DFT results

Task: estimate the r2SCAN result for Au2TaF3 (space group C2/m).
Answer: unit cell volume 1918 Å³ and number of formula units Z 20

Q: What does EAM (force field) give for CoCu6Al (space group R-3m)?
A: The cell volume V (hexagonal axes) is 305.0 Å³ and the number of formula units Z is 3.

Task: estimate the r2SCAN+rVV10 result for B2NAs (space group P-6m2).
Answer: unit-cell volume (Z = 1) 53.91 Å³

Q: What does SevenNet-0 (machine-learned potential) give for Al2ZnGeO6 (space group R3)?
A: The cell volume (hexagonal axes, 30 atoms) is 283.1 Å³ and the volume per atom is 9.438 Å³.

Task: estimate the r2SCAN result for LuCrRh6 (space group P4/mmm).
Answer: volume of the conventional unit cell 115.3 Å³ and number of atoms in the cell 8

Task: estimate the HSE06 result for TiBi2ScO6 (space group R3).
Answer: volume of the conventional unit cell (hexagonal axes) 386.1 Å³ and number of formula units Z 3

Q: What does PBE give for TiLi2Al (space group Fm-3m)?
A: The unit cell volume is 238.8 Å³, the number of atoms in the cell is 16 and the volume per atom is 14.93 Å³.

Task: estimate the r2SCAN result for Tl2Cu2TiS4 (space group P4_2/mcm).
Answer: unit cell volume (Z = 2) 399.2 Å³ and volume per atom 22.18 Å³